Calculated properties

[BEEF-vdW] cubic Mn2RuSn (space group #216), (111) in-plane biaxial strain of -1.5%: DOS within ~0.2 eV of E_F = 1.027 states/eV per atom, average band velocity magnitude at E_F = 1.999 10⁵ m/s, degree of spin polarisation around E_F = -51.88 %, largest atomic spin magnetic moment = 3.423 μ_B
[DFT-HSE06] Nb-Co compound Nb3Co (space group #225): DOS within ~0.2 eV of E_F = 0.537 states/eV per atom, average band velocity magnitude at E_F = 3.409 10⁵ m/s, VRH shear modulus G = 83.12 GPa, aggregate Young's modulus Y (VRH) = 218.3 GPa, single-crystal elastic constant C11 = 359.2 GPa, single-crystal elastic constant C12 = 112.3 GPa
[OFR2] Zr-Nb-Sn compound ZrNbSn (space group #139): DOS within ~0.2 eV of E_F = 0.569 states/eV per atom
[DFT-PBEsol] Pd-Ni compound Pd5Ni (space group #123), (110) face, film 5.8 angstroms in thickness: DOS within ~0.2 eV of E_F = 1.798 states/eV per atom, degree of spin polarisation around E_F = -40.76 %, largest atomic spin magnetic moment = 0.968 μ_B
[SCAN+rVV10] MoAl2 (space group Cmcm), (001) surface, 5.5 Å film: DOS within ~0.2 eV of E_F = 0.825 states/eV per atom
[DFT-r2SCAN] η-AuSn4 (space group #68), under uniaxial strain of -1.5% in the [100] direction: DOS within ~0.2 eV of E_F = 0.396 states/eV per atom, σ (uniaxial, tension positive) = -1.173 GPa
[DFT-PBEsol] ZrMn2P2 (zirconium manganese phosphide) (space group #139): DOS within ~0.2 eV of E_F = 0.809 states/eV per atom
[r2SCAN-L] Sb2InSn (space group #123), (001) in-plane biaxial strain of -1% (remark: doubtful: the k-mesh, or the interpolation on it, may be too coarse): DOS within ~0.2 eV of E_F = 0.524 states/eV per atom, average band velocity magnitude at E_F = 8.162 10⁵ m/s
[DFT-r2SCAN] Ni-Ir-Co compound Ni6IrCo (space group #123): DOS within ~0.2 eV of E_F = 1.232 states/eV per atom, degree of spin polarisation around E_F = -72.88 %, largest atomic spin magnetic moment = 1.976 μ_B
[r2SCAN+rVV10] Co-Ni-Ga compound CoNi2Ga (space group #123), under uniaxial strain of -2% in the [001] direction: DOS within ~0.2 eV of E_F = 0.589 states/eV per atom, average band velocity magnitude at E_F = 2.874 10⁵ m/s, degree of spin polarisation around E_F = -63.73 %, largest atomic spin magnetic moment = 1.788 μ_B, total energy per atom referenced to zero strain = 1.943 meV atom⁻¹, σ (uniaxial, tension positive) = -2.678 GPa
[optB88-vdW] Sc-Zr-In compound Sc2ZrIn (space group #123): DOS within ~0.2 eV of E_F = 0.982 states/eV per atom, average band velocity magnitude at E_F = 2.779 10⁵ m/s
[v2-sregTM] PbHgSeTe (space group #187), constrained to the SnHgSeTe lattice: DOS within ~0.2 eV of E_F = 0.182 states/eV per atom